Computed values

With SCAN, we obtain for Cs2CdGe3S8 (P212121) a unit-cell volume (Z = 4) of 1647 Å³.

With GGA-PBE, we obtain for cubic Nb$_6$PbSi (Pm$\bar{3}$, cubic) a unit-cell volume (8 atoms) of 144.8 Å³ and a volume per atom of 18.11 Å³.

Calculations on monoclinic Si$_2$GeO$_6$ (Cc, monoclinic) with GGA-PBEsol yield a unit-cell volume (36 atoms) of 474.1 Å³ and a volume per atom of 13.17 Å³.

With MACE-MPA-0 (machine-learned potential), we obtain for tetragonal TiRh$_2$Si (I4/mmm, tetragonal) a unit-cell volume of 111.0 Å³ and a number of atoms in the cell of 8.

With r²SCAN, we obtain for wurtzite beryllium telluride (P6$_3$mc, hexagonal) a unit-cell volume of 90.79 Å³ and a number of formula units Z of 2.

Calculations on SmMn4Al8 (I4/mmm) with r²SCAN yield a unit-cell volume of 407.9 Å³ and a number of atoms in the cell of 26.

With GGA-PBE, we obtain for 1T-iron diiodide a unit-cell volume (Z = 1) of 106.3 Å³ and a volume per atom of 35.43 Å³.

Calculations on ZnO (F-43m) with GGA-PBEsol yield a unit-cell volume of 94.27 Å³, a number of formula units Z of 4 and a volume per atom of 11.78 Å³.

With MACE-MPA-0+D3(BJ) (machine-learned potential), we obtain for tetragonal HfZr$_3$S$_8$ (P$\bar{4}$m2, tetragonal) a unit-cell volume of 243.0 Å³, a number of formula units Z of 1 and a volume per atom of 20.25 Å³.

With r²SCAN, we obtain for tetragonal MoPt$_2$Cu (P4/mmm, tetragonal) a unit-cell volume (4 atoms) of 57.11 Å³ and a volume per atom of 14.28 Å³.

With GGA-PBEsol, we obtain for keatite (silicon(IV) oxide) a unit-cell volume (Z = 12) of 524.2 Å³.

Calculations on monoclinic BaSrLaNbO$_6$ (Cm, monoclinic) with rev-vdW-DF2 yield a unit-cell volume (Z = 2) of 312.5 Å³.